Simulation summary

We ran r2SCAN on Ta2VRh in P4/mmm and found that its nearest neighbours (Ta–V) is 2.70 Å and its nearest neighbours (Ta–Rh) is 2.76 Å.